lithium manganese oxide (Li7Mn5O12) (P-1, #2); r2SCAN+U shifted to the HSE06 gap; static refractive index n(0): 2.14; high-frequency dielectric constant: 4.60; refractive index n (λ = 589 nm): 2.24; long-wavelength birefringence: 0.226; 589 nm birefringence: 0.250; Abbe number: 15